Computed values

We ran r²SCAN + SOC on Co2MgLaGe2 in P4mm and found that its orbital moments (spins along c, Co) is 0.032 μB and its orbital moments (spins along a, Co) is 0.041 μB.
When Ca2NiMnO6 in P312 is calculated with r²SCAN + SOC, the orbital moments (spins along c, Ni) is 0.006 μB, the orbital moments (spins along c, Mn) is -0.010 μB and the orbital moments (spins along [1 −1 0], Ni) is -0.003 μB.
We ran r²SCAN + SOC on Al2Rh2CoFeHf2 in P-4m2 and found that its orbital moments (spins along c, Co) is 0.046 μB and its orbital moments (spins along a, Co) is 0.047 μB.
When SrAg2FeF8 in P2/m is calculated with r²SCAN + SOC, the orbital moments (spins along b, Ag) is 0.039 μB, the orbital moments (spins along b, Fe) is 0.008 μB, the orbital moments (spins along [−0.13 0 1], Ag) is 0.056 μB and the orbital moments (spins along [−0.13 0 1], Fe) is 0.008 μB.
We ran r²SCAN + SOC on ZrFe4Sn in F-43m and found that its orbital moments (spins along a, Zr) is -0.016 μB and its orbital moments (spins along a, Fe) is 0.047 μB.
We ran r²SCAN + SOC on MgCrB4 in P6/mmm and found that its orbital moments (spins along a, Cr) is -0.021 μB.
When Y3CrGa3Ge2 in P-62m is calculated with r²SCAN + SOC, the orbital moments (spins along a, Y) is -0.001 μB.
When Zr2Fe5B4 in Fmmm is calculated with r²SCAN + SOC, the orbital moments (spins along c, Zr) is -0.002 μB.
When Pt2Pd5Ni4 in C2/m is calculated with r²SCAN + SOC, the orbital moments (spins along [1 0 −0.16], Pt) is 0.110 μB and the orbital moments (spins along b, Pt) is 0.114 μB.
We ran r²SCAN + SOC on Mn3Sn2Ge in P6/mmm and found that its orbital moments (spins along c, Sn) is -0.003 μB, its orbital moments (spins along c, Ge) is 0.001 μB, its orbital moments (spins along a, Sn) is -0.002 μB and its orbital moments (spins along a, Ge) is -0.003 μB.
We ran r²SCAN + SOC on WCrYO6 in P-31c and found that its orbital moments (spins along c, Cr) is -0.026 μB, its orbital moments (spins along c, W) is -0.006 μB, its orbital moments (spins along [1 −1 0], Cr) is -0.025 μB and its orbital moments (spins along [1 −1 0], W) is -0.006 μB.
We ran r²SCAN + SOC on CrTiSi in P-62m and found that its orbital moments (spins along c, Ti) is -0.006 μB and its orbital moments (spins along a, Ti) is -0.007 μB.
When AlCo2FeC in P4/mmm is calculated with r²SCAN + SOC, the orbital moments (spins along [1 −1 0], Co) is 0.019 μB and the orbital moments (spins along c, Fe) is 0.046 μB.
We ran r²SCAN + SOC on NiFeTe2 in P-4m2 and found that its orbital moments (spins along c, Fe) is 0.086 μB.
When V2Rb3Br9 in P6_3/mmc is calculated with r²SCAN + SOC, the orbital moments (spins along c, V) is 0.013 μB and the orbital moments (spins along a, V) is -0.036 μB.
When Y4CoRh3 in P4/mmm is calculated with r²SCAN + SOC, the orbital moments (spins along c, Co) is 0.051 μB and the orbital moments (spins along a, Co) is 0.054 μB.
When RhNiCo6 in P-6m2 is calculated with r²SCAN + SOC, the orbital moments (spins along c, Ni) is 0.043 μB and the orbital moments (spins along a, Ni) is 0.040 μB.
We ran r²SCAN + SOC on Ca2Co in I4/mmm and found that its orbital moments (spins along c, Co) is 0.071 μB and its orbital moments (spins along a, Co) is 0.078 μB.
We ran r²SCAN + SOC on IrNiCrMo in Pmmm and found that its orbital moments (spins along a, Ni) is 0.024 μB.
We ran r²SCAN + SOC on RhMnLaSi2 in I-4m2 and found that its orbital moments (spins along b, Rh) is 0.002 μB.
We ran r²SCAN + SOC on CoNb2Ti2 in I4/mmm and found that its orbital moments (spins along c, Co) is 0.048 μB and its orbital moments (spins along a, Co) is 0.050 μB.
We ran r²SCAN + SOC on RbGeVBr6 in P312 and found that its orbital moments (spins along c, V) is -0.062 μB, its orbital moments (spins along [1 −1 0], V) is -0.059 μB and its orbital moments (spins along [1 −1 0], Br) is 0.005 μB.
When chromium antimonate in I-4m2 is calculated with r²SCAN + SOC, the orbital moments (spins along c, Cr) is -0.027 μB and the orbital moments (spins along a, Cr) is -0.027 μB.
When CuRh6Fe in P4/mmm is calculated with r²SCAN + SOC, the orbital moments (spins along a, Cu) is 0.004 μB.
We ran r²SCAN + SOC on CrB-type YCo in Cmcm and found that its orbital moments (spins along c, Co) is 0.060 μB.
We ran r²SCAN + SOC on W3MnK2O12 in R-3m and found that its orbital moments (spins along c, Mn) is -0.016 μB.
When Y2Ru3Al in P63/mmc is calculated with r²SCAN + SOC, the orbital moments (spins along c, Y) is -0.002 μB.
When NaCr2MoF8 in C2/m is calculated with r²SCAN + SOC, the orbital moments (spins along b, Mo) is -0.073 μB.
When AgCoSc2 in P4/mmm is calculated with r²SCAN + SOC, the orbital moments (spins along c, Co) is 0.044 μB and the orbital moments (spins along a, Co) is 0.047 μB.
When GaFe3Nb2 in P6_3/mmc is calculated with r²SCAN + SOC, the orbital moments (spins along a, Nb) is -0.007 μB.
When VAgS2 in P-6m2 is calculated with r²SCAN + SOC, the orbital moments (spins along a, V) is -0.011 μB and the orbital moments (spins along [120], V) is -0.007 μB.
When CrLiCs2I6 in P-3m1 is calculated with r²SCAN + SOC, the orbital moments (spins along a, Cr) is 0.056 μB.